crystal  space group  method  result
D024 HfPt₃  P6₃/mmc  r2SCAN  interband contribution to ε2 at 3 eV 29; interband contribution to ε2 at 5 eV 12
Ti₃Ir₄Zn  Pmma  r2SCAN  interband contribution to ε2 at 3 eV 25; interband contribution to ε2 at 5 eV 13
BaYb2Sb2  P-3m1  r²SCAN+rVV10  interband contribution to ε2 at 3 eV 8.5; interband contribution to ε2 at 5 eV 6.4
Sr₂Cu₆P₃  P6̄2m  r2SCAN  interband contribution to ε2 at 3 eV 12; interband contribution to ε2 at 5 eV 6.2
SrZn₁₁Ga  C2/m  r2SCAN  interband contribution to ε2 at 3 eV 12; interband contribution to ε2 at 5 eV 3.2
VMnRuAl  F4̄3m  r2SCAN  interband contribution to ε2 at 3 eV 29; interband contribution to ε2 at 5 eV 8.1
AgAu3Zn5  P63/mcm  r2SCAN  interband contribution to ε2 at 3 eV 7.7; interband contribution to ε2 at 5 eV 3.1
Nb₂PdAl₃  P6₃/mmc  r2SCAN  interband contribution to ε2 at 0.5 eV 56; interband contribution to ε2 at 0.75 eV 56; interband contribution to ε2 at 1 eV 47; interband contribution to ε2 at 1.25 eV 36; interband contribution to ε2 at 1.5 eV 25; interband contribution to ε2 at 2 eV 23
Zr6VGa2  P-62m  r2SCAN  interband contribution to ε2 at 3 eV 17; interband contribution to ε2 at 5 eV 8.5
GaSnSe₂  I4/mcm  r²SCAN+rVV10  interband contribution to ε2 at 3 eV 8.0; interband contribution to ε2 at 5 eV 10
LaMg₇Ag₅  Imm2  r2SCAN  interband contribution to ε2 at 0.5 eV 160; interband contribution to ε2 at 0.75 eV 75; interband contribution to ε2 at 1 eV 37; interband contribution to ε2 at 1.25 eV 23; interband contribution to ε2 at 1.5 eV 16; interband contribution to ε2 at 2 eV 11
La₅YAl₆  Immm  r2SCAN  interband contribution to ε2 at 0.5 eV 13; interband contribution to ε2 at 0.75 eV 26; interband contribution to ε2 at 1 eV 41; interband contribution to ε2 at 1.25 eV 47; interband contribution to ε2 at 1.5 eV 43; interband contribution to ε2 at 2 eV 23
Mg₃Ni₇B₂  R3̄m  r2SCAN  interband contribution to ε2 at 3 eV 9.7; interband contribution to ε2 at 5 eV 6.1
Mo5Pt4  I4/mmm  r2SCAN  interband contribution to ε2 at 0.5 eV 174; interband contribution to ε2 at 0.75 eV 108; interband contribution to ε2 at 1 eV 73; interband contribution to ε2 at 1.25 eV 49; interband contribution to ε2 at 1.5 eV 39; interband contribution to ε2 at 2 eV 33
Mg2Zn3  Cmce  r2SCAN  interband contribution to ε2 at 3 eV 10; interband contribution to ε2 at 5 eV 2.1
LaRhZn₂  Pmmn  r2SCAN  interband contribution to ε2 at 0.5 eV 81; interband contribution to ε2 at 0.75 eV 59; interband contribution to ε2 at 1 eV 40; interband contribution to ε2 at 1.25 eV 28; interband contribution to ε2 at 1.5 eV 20; interband contribution to ε2 at 2 eV 19
YMnCo  Imma  r2SCAN  interband contribution to ε2 at 3 eV 13; interband contribution to ε2 at 5 eV 6.3
Ca₂Rh₃Ir  P6₃/mmc  r2SCAN  interband contribution to ε2 at 0.5 eV 46; interband contribution to ε2 at 0.75 eV 55; interband contribution to ε2 at 1 eV 47; interband contribution to ε2 at 1.25 eV 38; interband contribution to ε2 at 1.5 eV 29; interband contribution to ε2 at 2 eV 20
BaRh6B4  P6/mmm  r2SCAN  interband contribution to ε2 at 0.5 eV 13; interband contribution to ε2 at 0.75 eV 15; interband contribution to ε2 at 1 eV 18; interband contribution to ε2 at 1.25 eV 22; interband contribution to ε2 at 1.5 eV 25; interband contribution to ε2 at 2 eV 16
Mg₃In₂Al  Cmmm  r2SCAN  interband contribution to ε2 at 3 eV 7.0; interband contribution to ε2 at 5 eV 1.2
Ba6PdPtIn  P312  r2SCAN  interband contribution to ε2 at 3 eV 3.3; interband contribution to ε2 at 5 eV 2.6
Sc₂CoAl₄Ge₂  I4/mmm  r2SCAN  interband contribution to ε2 at 0.5 eV 18; interband contribution to ε2 at 0.75 eV 23; interband contribution to ε2 at 1 eV 21; interband contribution to ε2 at 1.25 eV 25; interband contribution to ε2 at 1.5 eV 20; interband contribution to ε2 at 2 eV 16
Ba₂Zn₂Ga₃  C2/m  r2SCAN  interband contribution to ε2 at 0.5 eV 50; interband contribution to ε2 at 0.75 eV 30; interband contribution to ε2 at 1 eV 25; interband contribution to ε2 at 1.25 eV 20; interband contribution to ε2 at 1.5 eV 18; interband contribution to ε2 at 2 eV 15
La5Sb4Te  Immm  r²SCAN+rVV10  interband contribution to ε2 at 0.5 eV 0.89; interband contribution to ε2 at 0.75 eV 0.30; interband contribution to ε2 at 1 eV 0.34; interband contribution to ε2 at 1.25 eV 2.1; interband contribution to ε2 at 1.5 eV 6.6; interband contribution to ε2 at 2 eV 8.9